## Zn₇S₆Se (Imm2)
PET-OMat-S (machine-learned potential) results
unit cell volume: 578.5 Å³
number of formula units Z: 2
volume per atom: 20.66 Å³

## Hf₄SnS₈ (R3̄m)
r²SCAN results
volume of the conventional unit cell (hexagonal axes): 928.6 Å³
number of formula units Z: 3

## BaCaZrTiO₆ (F4̄3m)
GGA-PBEsol results
cell volume: 522.0 Å³
number of formula units Z: 4

## C₃H₂F₆O₄S₂ (P2₁)
rVV10 results
volume of the conventional unit cell (34 atoms): 421.6 Å³
volume per atom: 12.40 Å³

## VSbO₅ (Pnna)
r²SCAN results
unit cell volume: 984.5 Å³
number of atoms in the cell: 56

## ScTi₂N₃ (Immm)
AM05 results
unit-cell volume: 117.8 Å³
number of atoms in the cell: 12

## InAlPAs (P222₁)
PET-OMAD-S (machine-learned potential) results
conventional cell volume: 192.2 Å³
number of formula units Z: 2

## Sr₂CrZrO₆ (Fm3̄m)
r²SCAN+U results
unit cell volume (40 atoms): 502.8 Å³
volume per atom: 12.57 Å³

## Zn₂STe (P4̄m2)
PET-OMAD-S+D3(BJ) (machine-learned potential) results
unit cell volume: 90.40 Å³
number of formula units Z: 1
volume per atom: 22.60 Å³

## MnI2 (P-3m1)
optB86b-vdW results
cell volume (3 atoms): 98.28 Å³

## Sn₄Si₇C (Pm)
GGA-PBEsol results
volume of the conventional unit cell (Z = 1): 265.0 Å³
volume per atom: 22.09 Å³

## NiPt₂ (R3̄m)
r²SCAN results
conventional cell volume (hexagonal axes): 127.5 Å³
number of atoms in the cell: 9